Simulation summary

r2SCAN+U gives Na2MnP2O7 (space group P-1) an elastic shear modulus of 31.9 GPa, a modulus of elasticity of 78.6 GPa, a Poisson's ratio ν of 0.23, a calculated density of 3.15 g/cm³, a bulk modulus of 45.9 GPa and a universal elastic anisotropy index of 1.3.

DFT-r2SCAN predicts that Li2AgPb (space group F-43m) has an elastic shear modulus of 18.4 GPa, a modulus of elasticity of 48.7 GPa, a Poisson's ratio ν of 0.32, a calculated density of 7.30 g/cm³, a bulk modulus of 45.0 GPa and a universal elastic anisotropy index of 5.2.

DFT-r2SCAN predicts that CaAg2GaS4 (space group I-42m) has an elastic shear modulus of 20.5 GPa, a modulus of elasticity of 55.2 GPa, a Poisson's ratio ν of 0.35, a calculated density of 4.51 g/cm³, a bulk modulus of 57.6 GPa and a universal elastic anisotropy index of 1.0.

DFT-r2SCAN gives Ti4NbC3N2 (space group R-3m) an elastic shear modulus of 207 GPa, a modulus of elasticity of 500 GPa, a Poisson's ratio ν of 0.21, a calculated density of 5.72 g/cm³, a bulk modulus of 285 GPa and a universal elastic anisotropy index of 0.01.

DFT-r2SCAN predicts that Zr5Ru4Rh (space group P4/mmm) has an elastic shear modulus of 77.5 GPa, a modulus of elasticity of 205 GPa, a Poisson's ratio ν of 0.32, a calculated density of 9.21 g/cm³, a bulk modulus of 190 GPa and a universal elastic anisotropy index of 0.29.

DFT-r2SCAN gives Y3Si5ON9 (space group Pbcm) an elastic shear modulus of 118 GPa and a modulus of elasticity of 291 GPa.

DFT-r2SCAN gives AlPSeS3 (space group P1) an elastic shear modulus of 17.2 GPa, a modulus of elasticity of 42.1 GPa, a Poisson's ratio ν of 0.23, a calculated density of 2.71 g/cm³, a bulk modulus of 24.5 GPa and a universal elastic anisotropy index of 2.2.

DFT-r2SCAN predicts that HfIr2Zn (space group Fm-3m) has an elastic shear modulus of 98.9 GPa, a modulus of elasticity of 260 GPa, a Poisson's ratio ν of 0.31, a calculated density of 16.9 g/cm³, a bulk modulus of 231 GPa and a universal elastic anisotropy index of 0.48.

DFT-r2SCAN predicts that LaHg2 (space group P6/mmm) has an elastic shear modulus of 24.5 GPa, a modulus of elasticity of 64.4 GPa, a Poisson's ratio ν of 0.31, a calculated density of 11.3 g/cm³, a bulk modulus of 50.4 GPa and a universal elastic anisotropy index of 1.3.

DFT-r2SCAN gives La2Ni3RhSi4 (space group P-4m2) an elastic shear modulus of 69.7 GPa, a modulus of elasticity of 178 GPa, a Poisson's ratio ν of 0.28, a calculated density of 6.78 g/cm³, a bulk modulus of 133 GPa and a universal elastic anisotropy index of 0.62.

DFT-r2SCAN gives SrCa2AsN (space group P4/mmm) an elastic shear modulus of 50.8 GPa, a modulus of elasticity of 119 GPa, a Poisson's ratio ν of 0.17, a calculated density of 3.71 g/cm³, a bulk modulus of 60.9 GPa and a universal elastic anisotropy index of 0.14.

DFT-r2SCAN gives VNi2 (space group Cmcm) an elastic shear modulus of 90.1 GPa, a modulus of elasticity of 238 GPa, a Poisson's ratio ν of 0.32, a calculated density of 8.29 g/cm³, a bulk modulus of 223 GPa and a universal elastic anisotropy index of 1.2.

When ZnO (wurtzite, P63mc) is measured, the shear modulus is 46.3 GPa (single crystal, 298 K, Hill average from single-crystal constants, ultrasonic pulse) and the Young's modulus is 124 GPa (Voigt average from measured single-crystal stiffnesses). DFT-r2SCAN predicts that ZnO (space group P63mc) has an elastic shear modulus of 41 GPa and a modulus of elasticity of 113 GPa.

DFT-r2SCAN predicts that TiNi5Pt5ZnAl8 (space group I-4) has an elastic shear modulus of 47 GPa and a modulus of elasticity of 130 GPa.

DFT-r2SCAN predicts that La2Rh2In3 (space group C2/m) has an elastic shear modulus of 26.8 GPa, a modulus of elasticity of 72.5 GPa, a Poisson's ratio ν of 0.35, a calculated density of 8.38 g/cm³, a bulk modulus of 80.8 GPa and a universal elastic anisotropy index of 2.1.

DFT-r2SCAN gives Ti2TaV2B6 (space group Cmmm) an elastic shear modulus of 232 GPa, a modulus of elasticity of 540 GPa, a Poisson's ratio ν of 0.16, a calculated density of 7.01 g/cm³, a bulk modulus of 266 GPa and a universal elastic anisotropy index of 0.11.

DFT-r2SCAN gives MoCrSi4 (space group C2/m) an elastic shear modulus of 191 GPa, a modulus of elasticity of 441 GPa, a Poisson's ratio ν of 0.16, a calculated density of 5.75 g/cm³, a bulk modulus of 214 GPa and a universal elastic anisotropy index of 0.16.

DFT-r2SCAN gives YZr2N3 (space group P4/nmm) an elastic shear modulus of 147 GPa and a modulus of elasticity of 361 GPa.

DFT-r2SCAN predicts that Sr2AuN (space group R3m) has an elastic shear modulus of 24.9 GPa, a modulus of elasticity of 63.7 GPa, a Poisson's ratio ν of 0.28, a calculated density of 6.63 g/cm³, a bulk modulus of 48.0 GPa and a universal elastic anisotropy index of 0.06.

r2SCAN+rVV10 gives Y4SnTe3 (space group Cmmm) an elastic shear modulus of 36.4 GPa, a modulus of elasticity of 91.6 GPa, a Poisson's ratio ν of 0.26, a calculated density of 6.06 g/cm³, a bulk modulus of 63.4 GPa and a universal elastic anisotropy index of 1.7.

DFT-r2SCAN predicts that RbCuC2 (space group P42/mmc) has an elastic shear modulus of 14.1 GPa, a modulus of elasticity of 36.8 GPa, a Poisson's ratio ν of 0.30, a calculated density of 2.88 g/cm³, a bulk modulus of 17.2 GPa and a universal elastic anisotropy index of 29.

DFT-r2SCAN predicts that Ni7AlAs2 (space group I4/mmm) has an elastic shear modulus of 72 GPa and a modulus of elasticity of 190 GPa.

DFT-r2SCAN gives Pd7AgP2 (space group I4/mmm) an elastic shear modulus of 43.9 GPa, a modulus of elasticity of 121 GPa, a Poisson's ratio ν of 0.38, a calculated density of 9.93 g/cm³, a bulk modulus of 164 GPa and a universal elastic anisotropy index of 0.40.

DFT-r2SCAN gives Li3PO4 (space group I-42m) an elastic shear modulus of 48 GPa and a modulus of elasticity of 119 GPa.